Computed values

We ran r²SCAN on calcium pentahydridoaluminate (P2<sub>1</sub>/c) and found that its hole effective mass along [10−1] is 0.65 m_0, its hole eff. mass (21° from bc-plane normal) is 0.72 m_0 and its hole effective mass along the b axis is 1.8 m_0. We ran r2SCAN+D3(BJ) on ordered In<sub>0.75</sub>Ga<sub>0.25</sub>Se<sub>0.75</sub>S<sub>0.25</sub> (R3m) (+3.6% [11-20]/[0001] shear strain) and found that its CBM effective mass is 0.13 m_0. We ran r²SCAN on ErYO2(OH)2 (Pm) and found that its EFG V<sub>zz</sub> (Y) is -1.86 ×10²¹ V/m² and its asymmetry parameter of the electric field gradient at Y is 0.31. We ran r²SCAN on a (001)-oriented surface of potassium tetraperoxotantalate(V) (I-42m) and found that its γ<sub>surf</sub> is 0.4 J/m2.